{"compound": "orthorhombic NaLiZnSe₂", "space_group": "Amm2, No. 38", "method": "r2SCAN meta-GGA", "unit cell volume (Z = 2) [Å³]": 217.7, "volume per atom [Å³]": 21.77}
{"compound": "tetragonal PbAl₂TiO₆", "space_group": "I4̄2m, No. 121", "method": "SevenNet-l3i5 (machine-learned potential)", "volume of the conventional unit cell (Z = 2) [Å³]": 205.2, "volume per atom [Å³]": 10.26}